{"formula": "Ti3CO2 (001) surface", "sg": "Fddd", "case": "Ti2O2-terminated, with Ti2CO beneath", "xc": "r2SCAN meta-GGA", "workfunction [eV]": 3.18}
{"formula": "LaYCrO6", "sg": "P2/c", "xc": "r2SCAN meta-GGA", "mean atomic volume [Å^3/atom]": 13.2}